zinc-blende InP (F-43m), holes / r2SCAN + SOC / maximum power factor per unit relaxation time (PF/τ) for Seebeck magnitudes ≥ 100 μV/K at 300 K 14 ×10¹⁰ W/(m K² s)
ferroelectric LiNbO3 (R3c), electron carriers / r2SCAN + SOC / peak thermoelectric power factor per relaxation time at 300 K 43 ×10¹⁰ W/(m K² s) / peak thermoelectric power factor per relaxation time at 600 K 69 ×10¹⁰ W/(m K² s) / peak thermoelectric power factor per relaxation time at 900 K 75 ×10¹⁰ W/(m K² s)
beta-BaB2O4, electron carriers / r2SCAN + SOC / peak thermoelectric power factor per relaxation time at 300 K 3.1 ×10¹⁰ W/(m K² s) / peak thermoelectric power factor per relaxation time at 600 K 8.6 ×10¹⁰ W/(m K² s) / peak thermoelectric power factor per relaxation time at 900 K 15 ×10¹⁰ W/(m K² s)
YAgZnF6 (P-31c), holes / HSE06 + SOC (remark: The holes are so heavy that they may hop rather than move in bands, which the calculation assumes) / peak thermoelectric power factor per relaxation time at 300 K 9.7 ×10¹⁰ W/(m K² s) / peak thermoelectric power factor per relaxation time at 600 K 7.9 ×10¹⁰ W/(m K² s) / peak thermoelectric power factor per relaxation time at 900 K 6.2 ×10¹⁰ W/(m K² s)
ZnBe3Se4 (P-43m), holes / r2SCAN + SOC / peak thermoelectric power factor per relaxation time at 300 K 7.7 ×10¹⁰ W/(m K² s) / peak thermoelectric power factor per relaxation time at 600 K 28 ×10¹⁰ W/(m K² s) / peak thermoelectric power factor per relaxation time at 900 K 58 ×10¹⁰ W/(m K² s)
Zr3WN6 (Cmc21), positive charge carriers (holes) / HSE06 + SOC / peak thermoelectric power factor per relaxation time at 300 K 13 ×10¹⁰ W/(m K² s) / peak thermoelectric power factor per relaxation time at 600 K 23 ×10¹⁰ W/(m K² s) / peak thermoelectric power factor per relaxation time at 900 K 32 ×10¹⁰ W/(m K² s)
δ-Mg(BH4)2, electron carriers / HSE06 + SOC / peak thermoelectric power factor per relaxation time at 300 K 3.3 ×10¹⁰ W/(m K² s) / peak thermoelectric power factor per relaxation time at 600 K 9.1 ×10¹⁰ W/(m K² s) / peak thermoelectric power factor per relaxation time at 900 K 17 ×10¹⁰ W/(m K² s)
CaV2O6 (C2/m), positive charge carriers (holes) / HSE06 + SOC (remark: The holes are so heavy that they may hop rather than move in bands, which the calculation assumes) / peak thermoelectric power factor per relaxation time at 300 K 22 ×10¹⁰ W/(m K² s) / peak thermoelectric power factor per relaxation time at 600 K 24 ×10¹⁰ W/(m K² s) / peak thermoelectric power factor per relaxation time at 900 K 24 ×10¹⁰ W/(m K² s)
Na2PdP2O7 (C2/c), positive charge carriers (holes) / r2SCAN + SOC (remark: The holes are so heavy that they may hop rather than move in bands, which the calculation assumes) / peak thermoelectric power factor per relaxation time at 300 K 12 ×10¹⁰ W/(m K² s) / peak thermoelectric power factor per relaxation time at 600 K 13 ×10¹⁰ W/(m K² s) / peak thermoelectric power factor per relaxation time at 900 K 12 ×10¹⁰ W/(m K² s)
BiGaZrO5 (C2/c), positive charge carriers (holes) / r2SCAN + SOC / peak thermoelectric power factor per relaxation time at 300 K 12 ×10¹⁰ W/(m K² s) / peak thermoelectric power factor per relaxation time at 600 K 26 ×10¹⁰ W/(m K² s) / peak thermoelectric power factor per relaxation time at 900 K 33 ×10¹⁰ W/(m K² s)
Sr3V2O8 (R-3m), holes / HSE06 + SOC / peak thermoelectric power factor per relaxation time at 300 K 27 ×10¹⁰ W/(m K² s) / peak thermoelectric power factor per relaxation time at 600 K 40 ×10¹⁰ W/(m K² s) / peak thermoelectric power factor per relaxation time at 900 K 41 ×10¹⁰ W/(m K² s)
Cu2CdSnTe4 (I-42m), electrons / r2SCAN + SOC (remark: The undoped crystal's own electrons and holes change the coefficient by 10 μV/K or more up to 10¹⁹ per cm³ at 300 K, up to 10¹⁹ at 600 K and up to 10²⁰ at 900 K, and the second set's often at heavier doping and lower temperature too. Those values hang on the gap, and on giving electrons and holes the same relaxation time. r2SCAN usually makes a gap too narrow. HSE06 gives these bands a gap of 0.51 eV) / peak thermoelectric power factor per relaxation time at 300 K 3.8 ×10¹⁰ W/(m K² s) / peak thermoelectric power factor per relaxation time at 600 K 10 ×10¹⁰ W/(m K² s) / peak thermoelectric power factor per relaxation time at 900 K 16 ×10¹⁰ W/(m K² s)
Mg3AsN (P4/mbm), electrons / r2SCAN + SOC / peak thermoelectric power factor per relaxation time at 300 K 12 ×10¹⁰ W/(m K² s) / peak thermoelectric power factor per relaxation time at 600 K 38 ×10¹⁰ W/(m K² s) / peak thermoelectric power factor per relaxation time at 900 K 74 ×10¹⁰ W/(m K² s)
SrH4P2O6 (P-1), electrons / HSE06 + SOC / peak thermoelectric power factor per relaxation time at 300 K 15 ×10¹⁰ W/(m K² s) / peak thermoelectric power factor per relaxation time at 600 K 25 ×10¹⁰ W/(m K² s) / peak thermoelectric power factor per relaxation time at 900 K 27 ×10¹⁰ W/(m K² s)
SiO2 (P6322), positive charge carriers (holes) / HSE06 + SOC / peak thermoelectric power factor per relaxation time at 300 K 19 ×10¹⁰ W/(m K² s)
NH4La(SO4)2 (P21/m), electrons / HSE06 + SOC / peak thermoelectric power factor per relaxation time at 300 K 6.0 ×10¹⁰ W/(m K² s)
ordered Ba0.5Sr0.5ZrO3 (Cmmm), electron carriers / r2SCAN + SOC / peak thermoelectric power factor per relaxation time at 300 K 8.6 ×10¹⁰ W/(m K² s) / peak thermoelectric power factor per relaxation time at 600 K 32 ×10¹⁰ W/(m K² s) / peak thermoelectric power factor per relaxation time at 900 K 62 ×10¹⁰ W/(m K² s)
KCa(CO3)F (P-6m2), positive charge carriers (holes) / r2SCAN + SOC / peak thermoelectric power factor per relaxation time at 300 K 13 ×10¹⁰ W/(m K² s) / peak thermoelectric power factor per relaxation time at 600 K 23 ×10¹⁰ W/(m K² s) / peak thermoelectric power factor per relaxation time at 900 K 31 ×10¹⁰ W/(m K² s)
As2Se3 (C2/m), holes / r2SCAN + SOC (remark: The undoped crystal's own electrons and holes change the coefficient by 10 μV/K or more up to 10¹⁸ per cm³ at 600 K and up to 10¹⁹ at 900 K, and the second set's often at heavier doping and lower temperature too. Those values, of which some even have their sign reversed, hang on the gap, and on giving electrons and holes the same relaxation time. r2SCAN usually makes a gap too narrow. HSE06 gives these bands a gap of 1.03 eV) / peak thermoelectric power factor per relaxation time at 300 K 25 ×10¹⁰ W/(m K² s) / peak thermoelectric power factor per relaxation time at 600 K 41 ×10¹⁰ W/(m K² s) / peak thermoelectric power factor per relaxation time at 900 K 49 ×10¹⁰ W/(m K² s)
Cu2MgSiSe2S2 (C2), positive charge carriers (holes) / HSE06 + SOC / maximum power factor per unit relaxation time (PF/τ) for Seebeck magnitudes ≥ 100 μV/K at 300 K 18 ×10¹⁰ W/(m K² s)
YAgSn (P63mc), electron carriers / HSE06 + SOC / peak thermoelectric power factor per relaxation time at 300 K 1.7 ×10¹⁰ W/(m K² s) / peak thermoelectric power factor per relaxation time at 600 K 6.6 ×10¹⁰ W/(m K² s) / peak thermoelectric power factor per relaxation time at 900 K 13 ×10¹⁰ W/(m K² s)
Ba5Bi2O2 (P4/mmm), electron carriers / r2SCAN + SOC (remark: The undoped crystal's own electrons and holes change the coefficient by 10 μV/K or more up to 10¹⁸ per cm³ at 300 K, up to 10¹⁹ at 600 K and up to 10²⁰ at 900 K, and the second set's often at heavier doping and lower temperature too. Those values, of which some even have their sign reversed, hang on the gap, and on giving electrons and holes the same relaxation time. r2SCAN usually makes a gap too narrow. HSE06 gives these bands a gap of 0.16 eV) / peak thermoelectric power factor per relaxation time at 300 K 2.4 ×10¹⁰ W/(m K² s) / peak thermoelectric power factor per relaxation time at 600 K 6.2 ×10¹⁰ W/(m K² s) / peak thermoelectric power factor per relaxation time at 900 K 11 ×10¹⁰ W/(m K² s)
AgCuIn2S4 (I-4), positive charge carriers (holes) / HSE06 + SOC / peak thermoelectric power factor per relaxation time at 300 K 17 ×10¹⁰ W/(m K² s) / peak thermoelectric power factor per relaxation time at 600 K 43 ×10¹⁰ W/(m K² s) / peak thermoelectric power factor per relaxation time at 900 K 65 ×10¹⁰ W/(m K² s)
CaPdSeO6 (P312), positive charge carriers (holes) / HSE06 + SOC / peak thermoelectric power factor per relaxation time at 300 K 9.9 ×10¹⁰ W/(m K² s) / peak thermoelectric power factor per relaxation time at 600 K 21 ×10¹⁰ W/(m K² s) / peak thermoelectric power factor per relaxation time at 900 K 25 ×10¹⁰ W/(m K² s)
Ti3Pt4Sb4 (I-42m), holes / r2SCAN + SOC (remark: The undoped crystal's own electrons and holes change the coefficient by 10 μV/K or more up to 10¹⁹ per cm³ at 900 K, and the second set's often at heavier doping and lower temperature too. Those values hang on the gap, and on giving electrons and holes the same relaxation time. HSE06 gives these bands a gap of 1.37 eV) / peak thermoelectric power factor per relaxation time at 300 K 19 ×10¹⁰ W/(m K² s) / peak thermoelectric power factor per relaxation time at 600 K 38 ×10¹⁰ W/(m K² s) / peak thermoelectric power factor per relaxation time at 900 K 47 ×10¹⁰ W/(m K² s)
NaAlSi (P4/nmm), electron carriers / r2SCAN + SOC (remark: The undoped crystal's own electrons and holes change the coefficient by 10 μV/K or more up to 10²⁰ per cm³ at 300 K, up to 10²⁰ at 600 K and up to 10²⁰ at 900 K, and the second set's often at heavier doping and lower temperature too. Those values, of which some even have their sign reversed, hang on the overlap, and on giving electrons and holes the same relaxation time. r2SCAN can close a real gap. HSE06 gives these bands no gap) / peak thermoelectric power factor per relaxation time at 300 K 3.0 ×10¹⁰ W/(m K² s) / peak thermoelectric power factor per relaxation time at 600 K 13 ×10¹⁰ W/(m K² s) / peak thermoelectric power factor per relaxation time at 900 K 26 ×10¹⁰ W/(m K² s)
La2HfN2S2 (I4/mmm), electron carriers / r2SCAN + SOC (remark: The undoped crystal's own electrons and holes change the coefficient by 10 μV/K or more up to 10¹⁸ per cm³ at 900 K, and the second set's often at heavier doping and lower temperature too. Those values hang on the gap, and on giving electrons and holes the same relaxation time. r2SCAN usually makes a gap too narrow. HSE06 gives these bands a gap of 1.62 eV) / peak thermoelectric power factor per relaxation time at 300 K 8.0 ×10¹⁰ W/(m K² s) / peak thermoelectric power factor per relaxation time at 600 K 24 ×10¹⁰ W/(m K² s) / peak thermoelectric power factor per relaxation time at 900 K 46 ×10¹⁰ W/(m K² s)
ordered CuGaTe1.5Se0.5 (C2), electron carriers / r2SCAN + SOC (remark: The undoped crystal's own electrons and holes change the coefficient by 10 μV/K or more up to 10¹⁸ per cm³ at 900 K, and the second set's often at heavier doping and lower temperature too. Those values hang on the gap, and on giving electrons and holes the same relaxation time. r2SCAN usually makes a gap too narrow. HSE06 gives these bands a gap of 1.19 eV) / maximum power factor per unit relaxation time (PF/τ) for Seebeck magnitudes ≥ 100 μV/K at 300 K 3.5 ×10¹⁰ W/(m K² s) / maximum power factor per unit relaxation time (PF/τ) for Seebeck magnitudes ≥ 100 μV/K at 600 K 18 ×10¹⁰ W/(m K² s) / maximum power factor per unit relaxation time (PF/τ) for Seebeck magnitudes ≥ 100 μV/K at 900 K 44 ×10¹⁰ W/(m K² s)
MgCd2S3 (Imm2), positive charge carriers (holes) / HSE06 + SOC / peak thermoelectric power factor per relaxation time at 300 K 16 ×10¹⁰ W/(m K² s) / peak thermoelectric power factor per relaxation time at 600 K 47 ×10¹⁰ W/(m K² s) / peak thermoelectric power factor per relaxation time at 900 K 75 ×10¹⁰ W/(m K² s)
Cu2SnSeS2 (Cmc21), electrons / HSE06 + SOC / maximum power factor per unit relaxation time (PF/τ) for Seebeck magnitudes ≥ 100 μV/K at 300 K 1.2 ×10¹⁰ W/(m K² s) / maximum power factor per unit relaxation time (PF/τ) for Seebeck magnitudes ≥ 100 μV/K at 600 K 3.9 ×10¹⁰ W/(m K² s)
LaMgCuP2 (P3m1), electron carriers / r2SCAN + SOC (remark: The undoped crystal's own electrons and holes change the coefficient by 10 μV/K or more up to 10¹⁸ per cm³ at 600 K and up to 10¹⁹ at 900 K, and the second set's often at heavier doping and lower temperature too. Those values hang on the gap, and on giving electrons and holes the same relaxation time. r2SCAN usually makes a gap too narrow. HSE06 gives these bands a gap of 1.03 eV) / peak thermoelectric power factor per relaxation time at 300 K 14 ×10¹⁰ W/(m K² s) / peak thermoelectric power factor per relaxation time at 600 K 45 ×10¹⁰ W/(m K² s) / peak thermoelectric power factor per relaxation time at 900 K 77 ×10¹⁰ W/(m K² s)
SrMg2P2 (P-3m1), electrons / HSE06 + SOC / peak thermoelectric power factor per relaxation time at 300 K 16 ×10¹⁰ W/(m K² s) / peak thermoelectric power factor per relaxation time at 600 K 41 ×10¹⁰ W/(m K² s) / peak thermoelectric power factor per relaxation time at 900 K 68 ×10¹⁰ W/(m K² s)